When Pb3O2(OH)Cl in Pmc21 is calculated with r²SCAN+rVV10, the E_form is -1.3 eV/atom.

We ran r²SCAN+rVV10 on a film of Pm-3n Mo₃Ge(111) on P6₃/mmc Zr₂N₂S(0001) and found that its shortest distance across the interface is 2.01 Å and its interfacial dipole energy is -0.272 eV.